First-principles data

derived from AMSET without the carriers' screening of phonons (r²SCAN's bands fitted to HSE06's, with spin-orbit coupling), and from the phonons' Boltzmann equation (r²SCAN+rVV10) predicts that lead metastannate (space group R-3) has a peak figure of merit with electrons at 900 K for the lattice scaled from 300 K of 0.228.